Computed values

r²SCAN+U run on AlCrO3 (space group C2/c) finished: unit cell volume (Z = 8) = 433.6 Å³, volume per atom = 10.84 Å³